Crystal & Space group & Case & Method & Remark & Result \\
\hline
MgCd2O3 & Cmc21 & electrons & HSE06+SOC & - & Seebeck coefficient S at T = 600 K and doping concentration 1e+18 cm⁻³ -418 μV K⁻¹; Seebeck coefficient S at T = 600 K and doping concentration 1e+19 cm⁻³ -227 μV K⁻¹; Seebeck coefficient S at T = 600 K and doping concentration 1e+20 cm⁻³ -79 μV K⁻¹ \\
Ca3LiO6Sb & R-3c, No. 167 & electrons as charge carriers & HSE06+SOC & - & Seebeck coefficient S at T = 600 K and doping concentration 1e+18 cm⁻³ -477 μV K⁻¹; Seebeck coefficient S at T = 600 K and doping concentration 1e+19 cm⁻³ -282 μV K⁻¹; Seebeck coefficient S at T = 600 K and doping concentration 1e+20 cm⁻³ -112 μV K⁻¹ \\
tantalum pentoxide (Ta2O5) & Pmmn, No. 59 & electrons as charge carriers & r2SCAN+SOC & - & Seebeck coefficient S at T = 600 K and doping concentration 1e+18 cm⁻³ -629 μV K⁻¹; Seebeck coefficient S at T = 600 K and doping concentration 1e+19 cm⁻³ -432 μV K⁻¹; Seebeck coefficient S at T = 600 K and doping concentration 1e+20 cm⁻³ -242 μV K⁻¹; Seebeck coefficient S at T = 600 K and doping concentration 1e+21 cm⁻³ -94 μV K⁻¹ \\
lanthanum diselenide (LaSe2) & P21/c, No. 14 & mobile holes (h⁺) & HSE06+SOC & - & Seebeck coefficient S at T = 600 K and doping concentration 1e+18 cm⁻³ 616 μV K⁻¹; Seebeck coefficient S at T = 600 K and doping concentration 1e+19 cm⁻³ 426 μV K⁻¹; Seebeck coefficient S at T = 600 K and doping concentration 1e+20 cm⁻³ 228 μV K⁻¹; Seebeck coefficient S at T = 600 K and doping concentration 1e+21 cm⁻³ 47 μV K⁻¹ \\
Sr2Zn3(PO4)2(TeO3)2 & P21/c & holes & HSE06+SOC & The holes are so heavy that they may hop rather than move in bands, which the calculation assumes & Seebeck coefficient S at T = 600 K and doping concentration 1e+18 cm⁻³ 770 μV K⁻¹; Seebeck coefficient S at T = 600 K and doping concentration 1e+19 cm⁻³ 572 μV K⁻¹; Seebeck coefficient S at T = 600 K and doping concentration 1e+20 cm⁻³ 372 μV K⁻¹; Seebeck coefficient S at T = 600 K and doping concentration 1e+21 cm⁻³ 165 μV K⁻¹ \\
Ag3ClCrO4 & P4/nmm, No. 129 & mobile holes (h⁺) & r2SCAN+SOC & The undoped crystal's own electrons and holes change the coefficient by 10 μV/K or more up to 10¹⁸ per cm³ at 900 K, and the second set's often at heavier doping and lower temperature too. Those values hang on the gap, and on giving electrons and holes the same relaxation time. r2SCAN usually makes a gap too narrow. HSE06 gives these bands a gap of 2.25 eV & Seebeck coefficient S at T = 600 K and doping concentration 1e+18 cm⁻³ 741 μV K⁻¹; Seebeck coefficient S at T = 600 K and doping concentration 1e+19 cm⁻³ 543 μV K⁻¹; Seebeck coefficient S at T = 600 K and doping concentration 1e+20 cm⁻³ 344 μV K⁻¹; Seebeck coefficient S at T = 600 K and doping concentration 1e+21 cm⁻³ 145 μV K⁻¹ \\
B3Be2KO7 & C2/c, No. 15 & electrons as charge carriers & HSE06+SOC & - & Seebeck coefficient S at T = 600 K and doping concentration 1e+18 cm⁻³ -513 μV K⁻¹; Seebeck coefficient S at T = 600 K and doping concentration 1e+19 cm⁻³ -316 μV K⁻¹; Seebeck coefficient S at T = 600 K and doping concentration 1e+20 cm⁻³ -138 μV K⁻¹ \\
O9Pb3TiZr2 & Cm, No. 8 & electrons as charge carriers & HSE06+SOC & - & Seebeck coefficient S at T = 600 K and doping concentration 1e+18 cm⁻³ -582 μV K⁻¹; Seebeck coefficient S at T = 600 K and doping concentration 1e+19 cm⁻³ -385 μV K⁻¹; Seebeck coefficient S at T = 600 K and doping concentration 1e+20 cm⁻³ -198 μV K⁻¹; Seebeck coefficient S at T = 600 K and doping concentration 1e+21 cm⁻³ -58 μV K⁻¹ \\
hemimorphite (Zn4Si2O7(OH)2·H2O) & - & mobile holes (h⁺) & HSE06+SOC & - & Seebeck coefficient S at T = 600 K and doping concentration 1e+18 cm⁻³ 814 μV K⁻¹; Seebeck coefficient S at T = 600 K and doping concentration 1e+19 cm⁻³ 616 μV K⁻¹; Seebeck coefficient S at T = 600 K and doping concentration 1e+20 cm⁻³ 417 μV K⁻¹; Seebeck coefficient S at T = 600 K and doping concentration 1e+21 cm⁻³ 218 μV K⁻¹ \\
X2-yttrium orthosilicate & C2/c, No. 15 & electrons as charge carriers & r2SCAN+SOC & - & Seebeck coefficient S at T = 600 K and doping concentration 1e+18 cm⁻³ -520 μV K⁻¹; Seebeck coefficient S at T = 600 K and doping concentration 1e+19 cm⁻³ -324 μV K⁻¹; Seebeck coefficient S at T = 600 K and doping concentration 1e+20 cm⁻³ -144 μV K⁻¹ \\
AsCd2P3Si2 & C2, No. 5 & mobile holes (h⁺) & r2SCAN+SOC & - & Seebeck coefficient S at T = 600 K and doping concentration 1e+18 cm⁻³ 604 μV K⁻¹; Seebeck coefficient S at T = 600 K and doping concentration 1e+19 cm⁻³ 411 μV K⁻¹; Seebeck coefficient S at T = 600 K and doping concentration 1e+20 cm⁻³ 250 μV K⁻¹; Seebeck coefficient S at T = 600 K and doping concentration 1e+21 cm⁻³ 127 μV K⁻¹ \\
Cu2GeMgTe4 & I-42m, No. 121 & mobile holes (h⁺) & r2SCAN+SOC & The undoped crystal's own electrons and holes change the coefficient by 10 μV/K or more up to 10¹⁸ per cm³ at 300 K, up to 10¹⁹ at 600 K and up to 10²⁰ at 900 K, and the second set's often at heavier doping and lower temperature too. Those values hang on the gap, and on giving electrons and holes the same relaxation time. r2SCAN usually makes a gap too narrow. HSE06 gives these bands a gap of 0.71 eV & Seebeck coefficient S at T = 600 K and doping concentration 1e+18 cm⁻³ 12 μV K⁻¹; Seebeck coefficient S at T = 600 K and doping concentration 1e+19 cm⁻³ 227 μV K⁻¹; Seebeck coefficient S at T = 600 K and doping concentration 1e+20 cm⁻³ 167 μV K⁻¹; Seebeck coefficient S at T = 600 K and doping concentration 1e+21 cm⁻³ 68 μV K⁻¹ \\